Computed values

r2SCAN shifted to the HSE06 gap run on AgInF4 (Cmmm) finished: onset of direct absorption at 1 per μm = 3.42 eV, computed onset above band gap = 0.50 eV, onset of direct absorption at 10 per μm = 6.39 eV, direct absorption at 589 nm = 0.00 per μm, efficiency of an ideal solar cell 0.5 μm thick by direct absorption = 2.0 %
r2SCAN+U shifted to the HSE06 gap run on AlVAsO₆ (P4₂nm) finished: onset of direct absorption at 1 per μm = 3.44 eV, computed onset above band gap = 0.42 eV, onset of direct absorption at 10 per μm = 4.20 eV, direct absorption at 589 nm = 0.00 per μm, efficiency of an ideal solar cell 0.5 μm thick by direct absorption = 0.8 %
r2SCAN shifted to the HSE06 gap run on NaBiMoO₄(SO₄) (I4̄) finished: onset of direct absorption at 1 per μm = 4.78 eV, computed onset above band gap = 0.24 eV, onset of direct absorption at 10 per μm = 4.94 eV, direct absorption at 589 nm = 0.00 per μm, efficiency of an ideal solar cell 0.5 μm thick by direct absorption = 0.0 %
r2SCAN+U shifted to the HSE06 gap run on monazite-type CePO₄ finished: onset of direct absorption at 1 per μm = 4.73 eV, computed onset above band gap = 0.09 eV, onset of direct absorption at 10 per μm = 7.47 eV, direct absorption at 589 nm = 0.00 per μm, efficiency of an ideal solar cell 0.5 μm thick by direct absorption = 0.0 %
r2SCAN shifted to the HSE06 gap run on La(BF₄)₃ (P6₃/m) finished: onset of direct absorption at 1 per μm = 9.31 eV, computed onset above band gap = 0.04 eV, onset of direct absorption at 10 per μm = 9.38 eV, direct absorption at 589 nm = 0.00 per μm, efficiency of an ideal solar cell 0.5 μm thick by direct absorption = 0.0 %
r2SCAN shifted to the HSE06 gap run on PrSmO2Cl2 (P4mm) (remark: 4f levels left out) finished: onset of direct absorption at 1 per μm = 6.69 eV, computed onset above band gap = 0.62 eV, onset of direct absorption at 10 per μm = 6.91 eV, direct absorption at 589 nm = 0.00 per μm, efficiency of an ideal solar cell 0.5 μm thick by direct absorption = 0.0 %
r2SCAN+rVV10 shifted to the HSE06 gap run on C₃₄H₂₂F₄ (P1̄) finished: onset of direct absorption at 1 per μm = 2.86 eV, computed onset above band gap = 0.12 eV, onset of direct absorption at 10 per μm = 2.92 eV, direct absorption at 589 nm = 0.00 per μm, efficiency of an ideal solar cell 0.5 μm thick by direct absorption = 6.0 %
r2SCAN+rVV10 shifted to the HSE06 gap run on NbAsPCl13 (Cmc21) finished: onset of direct absorption at 1 per μm = 3.37 eV, computed onset above band gap = 0.03 eV, onset of direct absorption at 10 per μm = 3.46 eV, direct absorption at 589 nm = 0.00 per μm, efficiency of an ideal solar cell 0.5 μm thick by direct absorption = 1.8 %
r2SCAN+rVV10 shifted to the HSE06 gap run on C₈H₂N₁₀O₉ (Fdd2) finished: onset of direct absorption at 1 per μm = 3.87 eV, computed onset above band gap = 0.03 eV, onset of direct absorption at 10 per μm = 4.06 eV, direct absorption at 589 nm = 0.00 per μm, efficiency of an ideal solar cell 0.5 μm thick by direct absorption = 0.1 %
r2SCAN shifted to the HSE06 gap run on K2AsOF5 (I4mm) finished: onset of direct absorption at 1 per μm = 5.66 eV, computed onset above band gap = 0.08 eV, onset of direct absorption at 10 per μm = 8.27 eV, direct absorption at 589 nm = 0.00 per μm, efficiency of an ideal solar cell 0.5 μm thick by direct absorption = 0.0 %
r2SCAN+rVV10 shifted to the HSE06 gap run on BaMgZn₂Br₈ (P3̄) finished: onset of direct absorption at 1 per μm = 4.91 eV, computed onset above band gap = 0.05 eV, onset of direct absorption at 10 per μm = 5.61 eV, direct absorption at 589 nm = 0.00 per μm, efficiency of an ideal solar cell 0.5 μm thick by direct absorption = 0.0 %
r2SCAN shifted to the HSE06 gap run on NaMoO₃F (P2₁/m) finished: onset of direct absorption at 1 per μm = 4.84 eV, computed onset above band gap = 0.05 eV, onset of direct absorption at 10 per μm = 4.92 eV, direct absorption at 589 nm = 0.00 per μm, efficiency of an ideal solar cell 0.5 μm thick by direct absorption = 0.0 %
r2SCAN shifted to the HSE06 gap run on BeAl₂S₄ (I4̄) finished: onset of direct absorption at 1 per μm = 4.53 eV, computed onset above band gap = 0.60 eV, onset of direct absorption at 10 per μm = 5.45 eV, direct absorption at 589 nm = 0.00 per μm, efficiency of an ideal solar cell 0.5 μm thick by direct absorption = 0.0 %
r2SCAN shifted to the HSE06 gap run on RbBeInF₄ (P2₁/m) finished: onset of direct absorption at 1 per μm = 3.72 eV, computed onset above band gap = 0.43 eV, onset of direct absorption at 10 per μm = 3.86 eV, direct absorption at 589 nm = 0.00 per μm, efficiency of an ideal solar cell 0.5 μm thick by direct absorption = 0.6 %
r2SCAN+U shifted to the HSE06 gap run on Sr₂CrF₈ (C2/m) finished: onset of direct absorption at 1 per μm = 3.46 eV, computed onset above band gap = 0.45 eV, onset of direct absorption at 10 per μm = 4.83 eV, direct absorption at 589 nm = 0.00 per μm, efficiency of an ideal solar cell 0.5 μm thick by direct absorption = 1.0 %
r2SCAN+U+rVV10 shifted to the HSE06 gap run on AlCrO2Cl2 (Pmm2) finished: onset of direct absorption at 1 per μm = 3.99 eV, computed onset above band gap = 0.03 eV, onset of direct absorption at 10 per μm = 4.31 eV, direct absorption at 589 nm = 0.00 per μm, efficiency of an ideal solar cell 0.5 μm thick by direct absorption = 0.0 %
r2SCAN+rVV10 shifted to the HSE06 gap run on CuSnH₂F₈ (P1̄) finished: onset of direct absorption at 1 per μm = 5.23 eV, computed onset above band gap = 0.11 eV, onset of direct absorption at 10 per μm = 7.85 eV, direct absorption at 589 nm = 0.00 per μm, efficiency of an ideal solar cell 0.5 μm thick by direct absorption = 0.0 %
r2SCAN+rVV10 shifted to the HSE06 gap run on C₃H₁₄AgClN₆OS₃ (P1̄) finished: onset of direct absorption at 1 per μm = 4.15 eV, computed onset above band gap = 0.04 eV, onset of direct absorption at 10 per μm = 4.59 eV, direct absorption at 589 nm = 0.00 per μm, efficiency of an ideal solar cell 0.5 μm thick by direct absorption = 0.0 %
r2SCAN shifted to the HSE06 gap+SOC run on K₄BiSc₃O₈ (R3̄m) finished: onset of direct absorption at 1 per μm = 3.74 eV, computed onset above band gap = 0.53 eV, onset of direct absorption at 10 per μm = 3.74 eV, direct absorption at 589 nm = 0.00 per μm, efficiency of an ideal solar cell 0.5 μm thick by direct absorption = 0.4 %
r2SCAN shifted to the HSE06 gap run on rhombohedral GdOF finished: onset of direct absorption at 1 per μm = 6.39 eV, computed onset above band gap = 0.01 eV, onset of direct absorption at 10 per μm = 6.70 eV, direct absorption at 589 nm = 0.00 per μm, efficiency of an ideal solar cell 0.5 μm thick by direct absorption = 0.0 %
r2SCAN shifted to the HSE06 gap run on Ca2NpF8 (I4/mmm) finished: onset of direct absorption at 1 per μm = 6.98 eV, computed onset above band gap = 2.90 eV, onset of direct absorption at 10 per μm = 7.14 eV, direct absorption at 589 nm = 0.00 per μm, efficiency of an ideal solar cell 0.5 μm thick by direct absorption = 0.0 %
r2SCAN shifted to the HSE06 gap run on LiGdOS (P4/nmm) finished: onset of direct absorption at 1 per μm = 4.42 eV, computed onset above band gap = 0.38 eV, onset of direct absorption at 10 per μm = 4.82 eV, direct absorption at 589 nm = 0.00 per μm, efficiency of an ideal solar cell 0.5 μm thick by direct absorption = 0.0 %
r2SCAN shifted to the HSE06 gap run on KPO₂F₂ (Pnma) finished: onset of direct absorption at 1 per μm = 8.09 eV, computed onset above band gap = 0.72 eV, onset of direct absorption at 10 per μm = 9.33 eV, direct absorption at 589 nm = 0.00 per μm, efficiency of an ideal solar cell 0.5 μm thick by direct absorption = 0.0 %
r2SCAN+rVV10 shifted to the HSE06 gap run on C3H5CuIN3S (P21/c) finished: onset of direct absorption at 1 per μm = 3.76 eV, computed onset above band gap = 0.03 eV, onset of direct absorption at 10 per μm = 3.81 eV, direct absorption at 589 nm = 0.00 per μm, efficiency of an ideal solar cell 0.5 μm thick by direct absorption = 0.4 %